First-principles data

According to r²SCAN, magnetoplumbite-type lead hexaaluminate has a cell volume V (Z = 2) of 592.0 Å³ and a volume per atom of 9.250 Å³.

At the GGA-PBE level, Ti₇In₂B₁₀ in P6̄m2 shows a unit cell volume (19 atoms) of 206.9 Å³.

According to r2SCAN+rVV10, aluminum arsenite (AlAsO₃) in P6₃22 has a cell volume V of 246.4 Å³, a number of formula units Z of 4 and a volume per atom of 12.32 Å³.

According to r2SCAN+rVV10, Y₂SnTe in P4/mmm has a unit cell volume of 117.8 Å³ and a number of atoms in the cell of 4.